Simulation summary

r²SCAN run on Al3Hf2NiRh2Ti in Amm2, No. 38 finished: Re(ε) at 633 nm = 5.7, imaginary relative permittivity (2nk) at 633 nm = 24
r2SCAN+rVV10 run on Hf2P2Te4Zr3 in R-3m, No. 166 finished: Re(ε) at 633 nm = 3.7, imaginary relative permittivity (2nk) at 633 nm = 14
r²SCAN run on HfIrNi in Cmcm, No. 63 finished: Re(ε) at 633 nm = 9.6, imaginary relative permittivity (2nk) at 633 nm = 28
r²SCAN run on Ba2AgAu4Ga3 in P-4m2 finished: Re(ε) at 633 nm = -8.7, imaginary relative permittivity (2nk) at 633 nm = 17
r²SCAN run on AlNiYb in P-62m, No. 189 finished: Re(ε) at 633 nm = -5.3, imaginary relative permittivity (2nk) at 633 nm = 17
r²SCAN run on Ni4Sc3Zr in R-3m, No. 166 finished: Re(ε) at 633 nm = 1.2, imaginary relative permittivity (2nk) at 633 nm = 8.3
r²SCAN run on Ga7In2 in P-31m, No. 162 finished: Re(ε) at 633 nm = -24, imaginary relative permittivity (2nk) at 633 nm = 38
r²SCAN run on AgPd7Se2 in I4/mmm, No. 139 finished: Re(ε) at 633 nm = -3.5, imaginary relative permittivity (2nk) at 633 nm = 21